With r2SCAN meta-GGA, we obtain for Fe₉Cu₉S₁₆ (P-42m, #111) a N_3d(EF) of Cu in states/(eV·Cu atom) of 0.072, a N_3d(EF) of Fe in states/(eV·Fe atom) of 0.72 and a N_3p(EF) of S in states/(eV·S atom) of 0.10. With r2SCAN meta-GGA, we obtain for Cu₂Ni₂Co (P-3m1, #164) a N_3d(EF) of Co in states/(eV·Co atom) of 1.04, a N_3d(EF) of Ni in states/(eV·Ni atom) of 0.89 and a N_3d(EF) of Cu in states/(eV·Cu atom) of 0.12. Calculations on CuIr₂Ba (R3m, #160) with r2SCAN meta-GGA yield a N_5d(EF) of Ba in states/(eV·Ba atom) of 0.13, a N_5d(EF) of Ir in states/(eV·Ir atom) of 0.71 and a N_3d(EF) of Cu in states/(eV·Cu atom) of 0.16. With r2SCAN meta-GGA, we obtain for AuIrNi (P4/nmm, #129) a N_3d(EF) of Ni in states/(eV·Ni atom) of 1.05, a N_5d(EF) of Ir in states/(eV·Ir atom) of 0.87 and a N_5d(EF) of Au in states/(eV·Au atom) of 0.11. With r2SCAN meta-GGA, we obtain for Fe₃Ta₂Ge (P6₃/mmc, #194) a N_5d(EF) of Ta in states/(eV·Ta atom) of 1.18, a N_3d(EF) of Fe in states/(eV·Fe atom) of 0.82, a N_4s(EF) of Ge in states/(eV·Ge atom) of 0.013 and a N_4p(EF) of Ge in states/(eV·Ge atom) of 0.14. Calculations on CuSc5Se4 (I4/m) with r2SCAN meta-GGA yield a N_3d(EF) of Cu in states/(eV·Cu atom) of 0.058, a N_3d(EF) of Sc in states/(eV·Sc atom) of 0.45 and a N_4p(EF) of Se in states/(eV·Se atom) of 0.038. Calculations on CoNi₂Se₄ (P-1, #2) with r2SCAN meta-GGA yield a N_3d(EF) of Ni in states/(eV·Ni atom) of 0.50, a N_3d(EF) of Co in states/(eV·Co atom) of 0.53 and a N_4p(EF) of Se in states/(eV·Se atom) of 0.27. Calculations on CaLaSb4 (Cmmm) with r2SCAN+rVV10 yield a N_3d(EF) of Ca in states/(eV·Ca atom) of 0.12, a N_5d(EF) of La in states/(eV·La atom) of 0.24, a N_4f(EF) of La in states/(eV·La atom) of 0.10, a N_5s(EF) of Sb in states/(eV·Sb atom) of 0.029 and a N_5p(EF) of Sb in states/(eV·Sb atom) of 0.30. With r2SCAN meta-GGA, we obtain for Ti₄Se₅S (C2/m, #12) a N_3d(EF) of Ti in states/(eV·Ti atom) of 0.78, a N_4p(EF) of Se in states/(eV·Se atom) of 0.14 and a N_3p(EF) of S in states/(eV·S atom) of 0.020. Calculations on La₄SrTe₆ (Cmcm, #63) with r2SCAN+rVV10 yield a N_4d(EF) of Sr in states/(eV·Sr atom) of 0.052, a N_5d(EF) of La in states/(eV·La atom) of 0.71, a N_4f(EF) of La in states/(eV·La atom) of 0.12, a N_5s(EF) of Te in states/(eV·Te atom) of 0.002 and a N_5p(EF) of Te in states/(eV·Te atom) of 0.058. With r2SCAN meta-GGA, we obtain for ZnCo₄Mn (C2/m, #12) a N_3d(EF) of Mn in states/(eV·Mn atom) of 0.31, a N_3d(EF) of Co in states/(eV·Co atom) of 0.67 and a N_3d(EF) of Zn in states/(eV·Zn atom) of 0.025. With r2SCAN meta-GGA, we obtain for Ir₂Ni₃La (Cmmm, #65) a N_5d(EF) of La in states/(eV·La atom) of 0.18, a N_4f(EF) of La in states/(eV·La atom) of 0.068, a N_3d(EF) of Ni in states/(eV·Ni atom) of 0.79 and a N_5d(EF) of Ir in states/(eV·Ir atom) of 0.92. Calculations on GaNi₂Dy₆ (Immm, #71) with r2SCAN meta-GGA yield a N_5d(EF) of Dy in states/(eV·Dy atom) of 0.86, a N_3d(EF) of Ni in states/(eV·Ni atom) of 0.36, a N_4s(EF) of Ga in states/(eV·Ga atom) of 0.040 and a N_4p(EF) of Ga in states/(eV·Ga atom) of 0.32. With r2SCAN meta-GGA, we obtain for Sr3Pd7Cu2 (R-3m) a N_4d(EF) of Sr in states/(eV·Sr atom) of 0.16, a N_4d(EF) of Pd in states/(eV·Pd atom) of 0.31 and a N_3d(EF) of Cu in states/(eV·Cu atom) of 0.075. Calculations on Cu₂P (Fm-3m, #225) with r2SCAN meta-GGA yield a N_3d(EF) of Cu in states/(eV·Cu atom) of 0.21 and a N_3p(EF) of P in states/(eV·P atom) of 0.58. With r2SCAN+rVV10, we obtain for InSrP (Pnma, #62) a N_4d(EF) of Sr in states/(eV·Sr atom) of 0.060, a N_5s(EF) of In in states/(eV·In atom) of 0.014, a N_5p(EF) of In in states/(eV·In atom) of 0.093 and a N_3p(EF) of P in states/(eV·P atom) of 0.035.